First-principles data

Within r2SCAN + SOC, tetragonal CoFe2Ge [P4/mmm, no. 123] is found to have an orbital moments (spins along c, Co) of 0.074 μB and an orbital moments (spins along a, Co) of 0.071 μB.

trigonal CdSn2Br6 [P-31m, no. 162] was studied in mBEEF, where its mean electron effective mass equals 0.55 electron masses.

Within r2SCAN, trigonal HgTeF6 [P-31c, no. 163] is found to have a calculated least direct gap with spin-orbit coupling of 2.12 eV.

Within r2SCAN+rVV10 with HSE06 band edges, a F dopant on a Te site (F(Te)) in orthorhombic Cd2HgTe3 [Cmc21, no. 36] (Wyckoff 4a (0, 0.17, 0.37), at the chemical potential limit that most favors the defect) is found to have a formation energy with Fermi level at valence band top (charge +1) of 0.71 eV, a formation energy with Fermi level at valence band top (charge -1) of 2.25 eV, a formation energy with Fermi level at valence band top (charge -2) of 3.83 eV and a formation energy with Fermi level at valence band top (charge -3) of 4.99 eV.